{"formula": "C15H30O4", "sg": "P1", "xc": "r2SCAN+rVV10 shifted to the HSE06 gap", "long-wavelength refractive index": 1.59, "high-frequency dielectric constant": 2.54, "real refractive index (589 nm)": 1.61, "Δn (long-wavelength limit)": 0.016, "birefringence at a wavelength of 589 nm": 0.016, "νd": 74}
{"formula": "TlBe2(BO3)F2", "sg": "R32", "xc": "r2SCAN shifted to the HSE06 gap", "long-wavelength refractive index": 1.65, "high-frequency dielectric constant": 2.71, "real refractive index (589 nm)": 1.67, "Δn (long-wavelength limit)": 0.028, "birefringence at a wavelength of 589 nm": 0.028, "νd": 47}
{"formula": "Lu2Ti2O5Se2", "sg": "I4/mmm", "xc": "r2SCAN shifted to the HSE06 gap", "long-wavelength refractive index": 2.53, "high-frequency dielectric constant": 6.42, "real refractive index (589 nm)": 2.83, "Δn (long-wavelength limit)": 0.126, "birefringence at a wavelength of 589 nm": 0.362, "threshold energy for direct absorption of 1 per micrometer [eV]": 2.04}
{"formula": "NH4CH2NS2", "sg": "Cc", "xc": "r2SCAN+rVV10 shifted to the HSE06 gap", "long-wavelength refractive index": 1.88, "high-frequency dielectric constant": 3.53, "real refractive index (589 nm)": 1.94, "Δn (long-wavelength limit)": 0.132, "birefringence at a wavelength of 589 nm": 0.153, "νd": 19}
{"formula": "Sr3SnS4", "sg": "Pmm2", "xc": "r2SCAN+rVV10 shifted to the HSE06 gap", "long-wavelength refractive index": 2.60, "high-frequency dielectric constant": 6.78, "real refractive index (589 nm)": 2.76, "Δn (long-wavelength limit)": 0.305, "birefringence at a wavelength of 589 nm": 0.338, "threshold energy for direct absorption of 1 per micrometer [eV]": 1.15}
{"formula": "Ce(BH4)3", "sg": "Fm-3c", "xc": "r2SCAN shifted to the HSE06 gap", "long-wavelength refractive index": 1.50, "high-frequency dielectric constant": 2.25, "real refractive index (589 nm)": 1.51, "νd": 52, "threshold energy for direct absorption of 1 per micrometer [eV]": 4.29, "computed absorption onset relative to the band gap [eV]": 0.03}
{"formula": "K3NaNp2Se6", "sg": "C2/m", "xc": "r2SCAN+rVV10 shifted to the HSE06 gap", "long-wavelength refractive index": 2.25, "high-frequency dielectric constant": 5.06, "real refractive index (589 nm)": 2.43, "Δn (long-wavelength limit)": 0.161, "birefringence at a wavelength of 589 nm": 0.268, "threshold energy for direct absorption of 1 per micrometer [eV]": 2.46}
{"formula": "CuMoC2O4NH5", "sg": "P-1", "xc": "r2SCAN shifted to the HSE06 gap", "long-wavelength refractive index": 1.82, "high-frequency dielectric constant": 3.31, "real refractive index (589 nm)": 1.87, "Δn (long-wavelength limit)": 0.126, "birefringence at a wavelength of 589 nm": 0.161, "νd": 22}
{"formula": "LiSrCuO2", "sg": "P2/c", "xc": "r2SCAN shifted to the HSE06 gap", "long-wavelength refractive index": 2.03, "high-frequency dielectric constant": 4.11, "real refractive index (589 nm)": 2.10, "Δn (long-wavelength limit)": 0.114, "birefringence at a wavelength of 589 nm": 0.156, "νd": 18}
{"formula": "rubidium hexacyanocobaltate(III)", "sg": "P21/c", "xc": "r2SCAN shifted to the HSE06 gap", "long-wavelength refractive index": 1.58, "high-frequency dielectric constant": 2.49, "real refractive index (589 nm)": 1.59, "Δn (long-wavelength limit)": 0.016, "birefringence at a wavelength of 589 nm": 0.017, "νd": 53}
{"formula": "CuHf2F11", "sg": "C2/c", "xc": "r2SCAN shifted to the HSE06 gap", "long-wavelength refractive index": 1.64, "high-frequency dielectric constant": 2.67, "real refractive index (589 nm)": 1.68, "Δn (long-wavelength limit)": 0.098, "birefringence at a wavelength of 589 nm": 0.119, "νd": 15}
{"formula": "Na3YBi2S6", "sg": "C2/m", "xc": "r2SCAN shifted to the HSE06 gap + spin-orbit coupling", "long-wavelength refractive index": 2.73, "high-frequency dielectric constant": 7.43, "real refractive index (589 nm)": 3.14, "Δn (long-wavelength limit)": 0.250, "birefringence at a wavelength of 589 nm": 0.430, "threshold energy for direct absorption of 1 per micrometer [eV]": 2.41}
{"formula": "Na6MnF12", "sg": "P-1", "xc": "r2SCAN+U shifted to the HSE06 gap", "long-wavelength refractive index": 1.64, "high-frequency dielectric constant": 2.68, "real refractive index (589 nm)": 2.07, "Δn (long-wavelength limit)": 0.503, "birefringence at a wavelength of 589 nm": 1.411, "threshold energy for direct absorption of 1 per micrometer [eV]": 2.18}
{"formula": "RbSrBiCl6", "sg": "P-31c", "xc": "r2SCAN shifted to the HSE06 gap + spin-orbit coupling", "long-wavelength refractive index": 1.77, "high-frequency dielectric constant": 3.15, "real refractive index (589 nm)": 1.83, "Δn (long-wavelength limit)": 0.024, "birefringence at a wavelength of 589 nm": 0.026, "νd": 17}
{"formula": "C12H18N4NiO3", "sg": "P-1", "xc": "r2SCAN+rVV10 shifted to the HSE06 gap", "long-wavelength refractive index": 1.79, "high-frequency dielectric constant": 3.21, "real refractive index (589 nm)": 1.85, "Δn (long-wavelength limit)": 0.396, "birefringence at a wavelength of 589 nm": 0.495, "νd": 14}
{"formula": "C14H16N4O3", "sg": "P-1", "xc": "r2SCAN+rVV10 shifted to the HSE06 gap", "long-wavelength refractive index": 1.81, "high-frequency dielectric constant": 3.26, "real refractive index (589 nm)": 1.87, "Δn (long-wavelength limit)": 0.478, "birefringence at a wavelength of 589 nm": 0.580, "νd": 15}
{"formula": "Lu2NiMnO6", "sg": "P21/c", "xc": "r2SCAN+U shifted to the HSE06 gap", "long-wavelength refractive index": 2.31, "high-frequency dielectric constant": 5.32, "real refractive index (589 nm)": 2.43, "Δn (long-wavelength limit)": 0.050, "birefringence at a wavelength of 589 nm": 0.062, "νd": 13}
{"formula": "La6CrO12", "sg": "R-3", "xc": "r2SCAN shifted to the HSE06 gap", "long-wavelength refractive index": 2.36, "high-frequency dielectric constant": 5.58, "real refractive index (589 nm)": 3.11, "Δn (long-wavelength limit)": 0.072, "birefringence at a wavelength of 589 nm": 0.003, "threshold energy for direct absorption of 1 per micrometer [eV]": 2.11}
{"formula": "C10H17NO5S", "sg": "C2", "xc": "r2SCAN+rVV10 shifted to the HSE06 gap", "long-wavelength refractive index": 1.66, "high-frequency dielectric constant": 2.75, "real refractive index (589 nm)": 1.68, "Δn (long-wavelength limit)": 0.127, "birefringence at a wavelength of 589 nm": 0.143, "νd": 36}
{"formula": "Cs4CdBi2", "sg": "R-3m", "xc": "r2SCAN+rVV10 shifted to the HSE06 gap", "long-wavelength refractive index": 2.49, "high-frequency dielectric constant": 6.19, "real refractive index (589 nm)": 3.62, "Δn (long-wavelength limit)": 0.557, "birefringence at a wavelength of 589 nm": 2.078, "threshold energy for direct absorption of 1 per micrometer [eV]": 1.71}
{"formula": "NaTlCdCl6", "sg": "P-31c", "xc": "r2SCAN+rVV10 shifted to the HSE06 gap", "long-wavelength refractive index": 1.86, "high-frequency dielectric constant": 3.45, "real refractive index (589 nm)": 1.91, "Δn (long-wavelength limit)": 0.019, "birefringence at a wavelength of 589 nm": 0.018, "νd": 21}
{"formula": "PuRuF6", "sg": "P-1", "xc": "r2SCAN shifted to the HSE06 gap", "long-wavelength refractive index": 1.79, "high-frequency dielectric constant": 3.22, "real refractive index (589 nm)": 1.96, "Δn (long-wavelength limit)": 0.279, "birefringence at a wavelength of 589 nm": 0.585, "threshold energy for direct absorption of 1 per micrometer [eV]": 2.35}
{"formula": "C14H26N2O10", "sg": "P1", "xc": "r2SCAN+rVV10 shifted to the HSE06 gap", "long-wavelength refractive index": 1.58, "high-frequency dielectric constant": 2.50, "real refractive index (589 nm)": 1.59, "Δn (long-wavelength limit)": 0.125, "birefringence at a wavelength of 589 nm": 0.131, "νd": 68}
{"formula": "Li3RaAs2", "sg": "C2/m", "xc": "r2SCAN shifted to the HSE06 gap", "long-wavelength refractive index": 2.89, "high-frequency dielectric constant": 8.33, "real refractive index (589 nm)": 3.32, "Δn (long-wavelength limit)": 0.242, "birefringence at a wavelength of 589 nm": 0.570, "threshold energy for direct absorption of 1 per micrometer [eV]": 1.51}